r2SCAN meta-GGA predicts that Nd<sub>8</sub>SiO<sub>4</sub>(AsO<sub>4</sub>)<sub>7</sub> (I222, No. 23) has a unit cell volume of 1368 Å³, a number of formula units Z of 2 and a volume per atom of 14.25 Å³.
r2SCAN meta-GGA predicts that Sr<sub>2</sub>Cu<sub>5</sub>Ge<sub>3</sub> (Ibam, No. 72) has a unit cell volume (Z = 4) of 724.0 Å³.
r²SCAN+rVV10 predicts that ZrMnSi (Pnma, No. 62) has a unit cell volume (Z = 4) of 193.2 Å³.
PET-MAD-S 1.6 (machine-learned potential) predicts that YIn<sub>2</sub>AlN<sub>4</sub> (Cm, No. 8) has a unit cell volume of 191.5 Å³ and a number of formula units Z of 2.
r2SCAN meta-GGA predicts that ordered Cd<sub>0.75</sub>Zn<sub>0.25</sub>Te (R3m, No. 160) has a unit cell volume (hexagonal axes, 24 atoms) of 807.1 Å³ and a volume per atom of 33.63 Å³.
PET-MAD-S 1.6+D3(BJ) (machine-learned potential) gives InAl<sub>3</sub>S<sub>4</sub> (P6<sub>3</sub>mc, No. 186) a unit cell volume of 363.2 Å³ and a number of formula units Z of 2.
r²SCAN+rVV10 predicts that BaAgAuSb<sub>2</sub> (I-4m2, No. 119) has a unit cell volume of 269.5 Å³, a number of atoms in the cell of 10 and a volume per atom of 26.95 Å³.
r2SCAN meta-GGA gives MgAl<sub>3</sub>Si<sub>6</sub> (Pmma, No. 51) a unit cell volume of 381.2 Å³, a number of atoms in the cell of 20 and a volume per atom of 19.06 Å³.
EAM (force field) gives PdPt (P4/nmm, No. 129) a unit cell volume (8 atoms) of 118.7 Å³.
r2SCAN meta-GGA gives HgAl<sub>2</sub>O<sub>4</sub> (Fd-3m, No. 227) a unit cell volume (56 atoms) of 605.4 Å³ and a volume per atom of 10.81 Å³.
MACE-MPA-0 (machine-learned potential) gives B20 CoGe (P213) a unit cell volume (Z = 4) of 99.14 Å³ and a volume per atom of 12.39 Å³.
r2SCAN meta-GGA predicts that CoNi2Zn (Cmmm) has a unit cell volume (Z = 2) of 89.52 Å³ and a volume per atom of 11.19 Å³.